Computed values

HSE run on Ag2CdSiS4 (No. 7), carriers: electrons finished: smallest principal electron effective mass (HSE06) = 0.22 m_e, largest principal electron effective mass (HSE06) = 0.25 m_e, assured DOS mass md* for electrons from HSE06 = 0.23 m_e, n-type Fermi surface complexity factor Nv*K* from HSE06 = 1, assured Nv*K* for electrons (HSE06) = 1, minimum vertical separation between the two lowest conduction bands near the CBM (HSE06) = 1.28 eV